Within r²SCAN, Be$_{2}$WTa$_{2}$ [P4/mbm] is found to have an E_above_hull of 0.0 meV per atom, an E$_{coh}$ of 6.57 eV atom⁻¹, a density of states at the Fermi energy of 0.40 per eV per atom, an unenhanced Sommerfeld coefficient γ of 4.70 mJ/(mol K²), a mass density of 13.91 g/cm³ and a formation energy per atom including spin-orbit coupling of -0.271 eV atom⁻¹. Ba2MnB6O12 [R-3] was studied in r2SCAN+U, where its heat capacity at 50 K and constant volume equals 65 J/(mol K), its heat capacity at 100 K and constant volume equals 151 J/(mol K), its heat capacity at 200 K and constant volume equals 250 J/(mol K), its heat capacity at 298 K and constant volume equals 315 J/(mol K), its heat capacity at 600 K and constant volume equals 428 J/(mol K) and its heat capacity at 1000 K and constant volume equals 481 J/(mol K). Within PET-MAD, harmonic, on a structure that the potential relaxed and DFT didn't, ZrMoO5 [P-1] is found to have a MLIP ratio of the top to the bottom of the first phonon gap (1 if gapless) of 1, an E$_{ZP}$ (ML potential) of 70.4 meV per atom and a vibrational entropy at 298 K by a learned potential of 132.3 J/(mol K). NiZrHf [Ima2] was studied in r²SCAN, where its E_above_hull equals 26 meV per atom, its E$_{coh}$ equals 5.88 eV atom⁻¹, its density of states at the Fermi energy equals 0.86 per eV per atom, its unenhanced Sommerfeld coefficient γ equals 6.06 mJ/(mol K²), its mass density equals 10.09 g/cm³ and its formation energy per atom including spin-orbit coupling equals -0.313 eV atom⁻¹. Within r²SCAN, IrEuBa$_{2}$O$_{6}$ [C2/m] is found to have an E_above_hull of 0.0 meV per atom, an E$_{coh}$ of 5.49 eV atom⁻¹, a density of states at the Fermi energy of 0.28 per eV per atom, an unenhanced Sommerfeld coefficient γ of 6.5 mJ/(mol K²), a mass density of 7.89 g/cm³ and a formation energy per atom including spin-orbit coupling of -2.465 eV atom⁻¹. In$_{2}$AgCo$_{2}$Pd$_{3}$ [R3m] was studied in PBEsol+DMFT, where its γ equals 13.456 mJ/(mol K²). Within r2SCAN+rVV10, a-ZrO$_{2}$-TiO$_{2}$ (38 mol% TiO$_{2}$, balance ZrO$_{2}$) (remark: a learned potential made the glass) is found to have a vibrational entropy S$_{vib}$ at 300 K of 2.15 k_B per atom and a vibrational zero-point energy of 71.0 meV per atom. Within r²SCAN, Cu$_{3}$Sn:Ga (2 Ga_Sn per 10 Sn sites) is found to have an excess volume relative to the pure elements of -9.25 %, a ΔH$_{f}$ of -0.0199 eV/atom and an E(compound) − E(competing phases) of 0.020 eV/atom. Ga$_{3}$CuPd$_{12}$ [P4/mmm] was studied in r²SCAN, where its E_above_hull equals 61 meV per atom, its E$_{coh}$ equals 4.20 eV atom⁻¹, its density of states at the Fermi energy equals 0.82 per eV per atom, its unenhanced Sommerfeld coefficient γ equals 30.9 mJ/(mol K²) and its mass density equals 11.07 g/cm³. NiPt7Si4 [P-42m] was studied in r2SCAN, harmonic, at constant volume, where its isochoric heat capacity at 298 K from r2SCAN harmonic lattice dynamics equals 272 J/(mol K). TaY$_{2}$La$_{3}$N$_{6}$ [C2/m] was studied in r²SCAN, where its E_above_hull equals 48 meV per atom, its E$_{coh}$ equals 6.35 eV atom⁻¹, its density of states at the Fermi energy equals 0.23 per eV per atom, its unenhanced Sommerfeld coefficient γ equals 6.5 mJ/(mol K²), its mass density equals 7.81 g/cm³ and its formation energy per atom including spin-orbit coupling equals -1.619 eV atom⁻¹. MgAlCrS4 [Imma] was studied in r²SCAN, where its lattice vibrational entropy at 50 K equals 7.0 J/(mol K), its lattice vibrational entropy at 100 K equals 33.6 J/(mol K), its lattice vibrational entropy at 200 K equals 102.2 J/(mol K), its lattice vibrational entropy at 298 K equals 158.9 J/(mol K), its lattice vibrational entropy at 600 K equals 271.6 J/(mol K) and its lattice vibrational entropy at 1000 K equals 358.4 J/(mol K). Co$_{3}$Cr$_{3}$B$_{4}$ [Amm2] was studied in r²SCAN, where its E_above_hull equals 60 meV per atom, its E$_{coh}$ equals 5.19 eV atom⁻¹, its density of states at the Fermi energy equals 0.56 per eV per atom, its unenhanced Sommerfeld coefficient γ equals 13.1 mJ/(mol K²) and its mass density equals 7.17 g/cm³. Within r²SCAN, amorphous Fe$_{59}$P$_{23}$W$_{11}$Nb$_{7}$ alloy (remark: a learned potential made the glass) is found to have a vibrational entropy S$_{vib}$ at 300 K of 3.50 k_B per atom and a vibrational zero-point energy of 39.3 meV per atom. a-Hf$_{0.58}$Al$_{0.42}$O$_{0.99}$N$_{0.53}$ was studied in r2SCAN+rVV10 (remark: a learned potential made the glass), where its vibrational entropy S$_{vib}$ at 300 K equals 2.13 k_B per atom and its vibrational zero-point energy equals 77.0 meV per atom. AuMg$_{2}$Sc [Cmcm] was studied in r²SCAN, where its E_above_hull equals 40 meV per atom, its E$_{coh}$ equals 3.18 eV atom⁻¹, its density of states at the Fermi energy equals 0.63 per eV per atom, its unenhanced Sommerfeld coefficient γ equals 5.92 mJ/(mol K²), its mass density equals 5.77 g/cm³ and its formation energy per atom including spin-orbit coupling equals -0.484 eV atom⁻¹. Within PBEsol+DMFT, MoN [P6$_{3}$/mmc] is found to have a γ of 1.926 mJ/(mol K²). CoCr$_{3}$NbTa [P2/m] (1 + 1 superlattice) was studied in PBEsol+DMFT, where its γ equals 32.466 mJ/(mol K²). Within PBEsol+DMFT, VW$_{2}$C$_{2}$Si [Amm2] is found to have a γ of 7.362 mJ/(mol K²). Within r²SCAN, BaMg2Sb2 [I4/mmm] is found to have a lowest optical phonon frequency at Γ (imaginary shown as negative) of 50.15 cm⁻¹, an average linear CTE at 300 K of 17.29 ×10⁻⁶ K⁻¹, a linear thermal expansivity normal to the c-axis at 300 K of 17.66 ×10⁻⁶ K⁻¹, an α$_{c}$ at 300 K of 16.56 ×10⁻⁶ K⁻¹, a Grüneisen coefficient at a temperature of 300 K of 1.487 and a constant-pressure heat capacity at 300 K of 121.65 J/(mol K). Within r²SCAN, AgZn:In (2 In_Zn per 10 Zn sites) is found to have an excess volume relative to the pure elements of -3.93 %, a ΔH$_{f}$ of -0.0138 eV/atom and an E(compound) − E(competing phases) of 0.028 eV/atom. Within r2SCAN+U, Tl2ZnV3F12 [C2/m] is found to have an E_above_hull of 11 meV per atom, a density of states at the Fermi energy of 0.14 per eV per atom, an unenhanced Sommerfeld coefficient γ of 5.8 mJ/(mol K²), a mass density of 4.99 g/cm³ and a formation energy per atom including spin-orbit coupling of -2.789 eV atom⁻¹. PdSc$_{2}$ [Fd$\bar{3}$m] was studied in r²SCAN, where its E_above_hull equals 0.0 meV per atom, its E$_{coh}$ equals 4.71 eV atom⁻¹, its density of states at the Fermi energy equals 0.73 per eV per atom, its unenhanced Sommerfeld coefficient γ equals 5.19 mJ/(mol K²) and its mass density equals 5.41 g/cm³. Within PBEsol+DMFT, Ru$_{2}$ScGeP [I4mm] is found to have a γ of 4.305 mJ/(mol K²). Within r²SCAN, Mg$_{4}$LaCa$_{3}$ [P4/mmm] is found to have an E_above_hull of 21 meV per atom, an E$_{coh}$ of 2.22 eV atom⁻¹, a density of states at the Fermi energy of 0.79 per eV per atom, an unenhanced Sommerfeld coefficient γ of 14.96 mJ/(mol K²) and a mass density of 2.35 g/cm³. FeScGe [P$\bar{6}$2m] was studied in r²SCAN, where its heat capacity at 50 K and constant volume equals 14.7 J/(mol K), its heat capacity at 100 K and constant volume equals 42.3 J/(mol K), its heat capacity at 200 K and constant volume equals 63.9 J/(mol K), its heat capacity at 298 K and constant volume equals 69.6 J/(mol K), its heat capacity at 600 K and constant volume equals 73.5 J/(mol K) and its heat capacity at 1000 K and constant volume equals 74.4 J/(mol K). Mn$_{3}$LaBa$_{4}$O$_{12}$ [R$\bar{3}$m] was studied in r2SCAN+U, where its heat capacity at 50 K and constant volume equals 106 J/(mol K), its heat capacity at 100 K and constant volume equals 214 J/(mol K), its heat capacity at 200 K and constant volume equals 346 J/(mol K), its heat capacity at 298 K and constant volume equals 412 J/(mol K), its heat capacity at 600 K and constant volume equals 472 J/(mol K) and its heat capacity at 1000 K and constant volume equals 490 J/(mol K). Within r²SCAN, Ag [Fm-3m] is found to have a λ of 0.14, a T$_{c}$ of 0.00 K, an anisotropic T$_{c}$ of 0.00 K, a Sommerfeld constant γ including the electron-phonon factor (1 + λ) of 0.69 mJ/(K² mol of formula units), a density of states at the Fermi level for both spins of 0.26 per eV per atom and an ω$_{p}$ of 9.3 eV. In experiments on Ag (Fm-3m), the electron–phonon coupling constant is 0.1 (empirical, from tunnelling, Tc and specific heat), the Sommerfeld coefficient is 0.661 mJ/(mol K²) and the plasma energy is 9.2 eV (Drude plasma energy). Within r²SCAN, AgScSb$_{2}$ [P4/nmm] is found to have an E_above_hull of 62 meV per atom, an E$_{coh}$ of 3.49 eV atom⁻¹, a density of states at the Fermi energy of 0.30 per eV per atom, an unenhanced Sommerfeld coefficient γ of 2.80 mJ/(mol K²), a mass density of 7.21 g/cm³ and a formation energy per atom including spin-orbit coupling of -0.498 eV atom⁻¹. Within r²SCAN, Pd$_{4}$LaSe$_{2}$ [P4$_{2}$/mnm] is found to have an E_above_hull of 71 meV per atom, an E$_{coh}$ of 4.46 eV atom⁻¹, a density of states at the Fermi energy of 0.51 per eV per atom, an unenhanced Sommerfeld coefficient γ of 8.40 mJ/(mol K²) and a mass density of 9.37 g/cm³. Rh$_{2}$Pt [P$\bar{3}$m1] was studied in PBEsol+DMFT, where its γ equals 13.005 mJ/(mol K²). Within PBEsol+DMFT, PtFe$_{2}$Mo [I$\bar{4}$m2] is found to have a γ of 33.964 mJ/(mol K²).